r²SCAN run on ScHfPt6 (P63/mmc) finished: magnetic moment per atom = 0.00 μB/atom
r²SCAN run on ZrCrSb (Pnma), +1.6% uniaxial strain along [010] finished: magnetic moment per atom = 0.00 μB/atom
r²SCAN run on K3GdGe3O8(OH)2 (Pnma) finished: magnetic moment per atom = 0.37 μB/atom
r²SCAN run on TiIrCoAl (F-43m), 4 GPa finished: magnetic moment per atom = 0.25 μB/atom
r²SCAN+rVV10 run on Sc2Te (P4/nmm) (remark: the magnetic order is undecided) finished: magnetic moment per atom = 0.00 μB/atom
r²SCAN run on Ti4PbSiC2 (P-6m2) finished: magnetic moment per atom = 0.00 μB/atom
r²SCAN run on ordered Sr0.5Ca0.5SnO3 (P4/mmm) finished: magnetic moment per atom = 0.00 μB/atom
r²SCAN+U+rVV10 run on K4W2OCl10 (I4/mmm) finished: magnetic moment per atom = 0.00 μB/atom
r²SCAN run on Fe3PdN (Pm-3m) finished: magnetic moment per atom = 1.76 μB/atom
r²SCAN run on MgGa2SiO6 (Aem2) finished: magnetic moment per atom = 0.00 μB/atom
HSE06+D3 run on zinc-blende cadmium(II) telluride (F-43m) finished: magnetic moment per atom = 0.00 μB/atom
r²SCAN run on Hf2Co (I4/mcm) finished: magnetic moment per atom = 0.00 μB/atom
r²SCAN+rVV10 run on Cd6Te5S (Cm) finished: magnetic moment per atom = 0.00 μB/atom
GGA-PBEsol run on Ti2CrCoPt2Al2 (Pmmm) finished: magnetic moment per atom = 0.08 μB/atom
r²SCAN run on Ti5Rh (P4/mmm) finished: magnetic moment per atom = 0.00 μB/atom
HSE run on Cu2MnAlSe4 (I-4) (remark: the magnetic order is undecided) finished: magnetic moment per atom = 0.50 μB/atom